Calculated properties

[r²SCAN] Mn2Ag (space group I4/mmm) (remark: not the ground state): net magnetisation = 7.65 μB per formula unit
[BEEF-vdW] tetragonal Fe3CoSn8 (space group No. 89) (remark: not the ground state): net magnetisation = 6.02 μB per formula unit
[r²SCAN] monoclinic NbO2 (space group No. 14): net magnetisation = 0.00 μB per formula unit
[r²SCAN] Sc2Ga4O9 (space group P63cm): net magnetisation = 0.00 μB per formula unit
[HSE] monoclinic Dy2O2Te (space group No. 15) (remark: 4f moments left out): net magnetisation = 0.00 μB per formula unit
[r²SCAN] tetragonal Y2CuGa2 (space group No. 127): net magnetisation = 0.28 μB per formula unit
[PBE0] KFeO2 (space group Pbca) (remark: in its own antiferromagnetic order): net magnetisation = 0.00 μB per formula unit
[r²SCAN] Ni7Ge3 (space group C2/c): net magnetisation = 0.00 μB per formula unit
[r²SCAN] tetragonal RbAu4Sn5 (space group No. 82): net magnetisation = 0.00 μB per formula unit
[r²SCAN] LaYSb2Se6 (space group Pmn21): net magnetisation = 0.00 μB per formula unit
[r²SCAN] D022 TaGa3: net magnetisation = 0.00 μB per formula unit
[r²SCAN] hexagonal MgCrB4 (space group No. 191): net magnetisation = 0.00 μB per formula unit
[r²SCAN] InRhVO6 (space group P42nm): net magnetisation = 1.00 μB per formula unit
[r2SCAN+U] monoclinic SrCoSeO6 (space group No. 5): net magnetisation = 1.00 μB per formula unit
[r²SCAN] Cs2Ba2TiNb2O10 (space group Cmcm): net magnetisation = 0.00 μB per formula unit
[HSE03] NaV2O5 (space group Pmmn) (remark: doubtful: a reported test of magnetic order or of stability may not show what is said of it; other calculations of this phase find no net moment): net magnetisation = 1.00 μB per formula unit
[rVV10] rhombohedral V2SSeTe2 (space group No. 160) (remark: another spin order may be lower): net magnetisation = 1.62 μB per formula unit
[r²SCAN] SrAg2Bi2 (space group P4/nmm): net magnetisation = 0.00 μB per formula unit
[HSE06+D3] rhombohedral In2GeSiSe2 (space group No. 160): net magnetisation = 0.00 μB per formula unit
[LDA] hexagonal Co3Ge2 (space group No. 187) (remark: other calculations of this phase find no net moment): net magnetisation = 1.44 μB per formula unit
[MS2] rhombohedral TlAgMnSnCl6 (space group No. 146) (remark: another spin order may be lower): net magnetisation = 5.0 μB per formula unit
[r2SCAN+U] MnCrWO6 (space group P42nm): net magnetisation = 0.00 μB per formula unit
[HSE] monoclinic VSnS4 (space group No. 10) (remark: not the ground state): net magnetisation = 0.00 μB per formula unit
[r2SCAN+rVV10] CsVSeS2 (space group P-1): net magnetisation = 0.00 μB per formula unit
[r2SCAN+U+rVV10] tetragonal Cu2MgO4 (space group No. 141): net magnetisation = 0.00 μB per formula unit
[r²SCAN] Mn5SiO12 (space group Cmmm): net magnetisation = 0.00 μB per formula unit
[GGA-PBEsol] monoclinic Mo3Al2Si4 (space group No. 5): net magnetisation = 0.00 μB per formula unit
[r²SCAN] trigonal Sc4N (space group No. 164): net magnetisation = 0.88 μB per formula unit
[r²SCAN] WReB8 (space group P-6m2): net magnetisation = 0.00 μB per formula unit
[r²SCAN] tetragonal Hf4O5N2 (space group No. 108): net magnetisation = 0.00 μB per formula unit
[r²SCAN] orthorhombic FeSc2Ge2 (space group No. 71) (remark: another spin order may be lower): net magnetisation = 1.62 μB per formula unit
[r²SCAN] GdCuAs2 (space group P4/nmm) (remark: other calculations of this phase find no net moment): net magnetisation = 6.97 μB per formula unit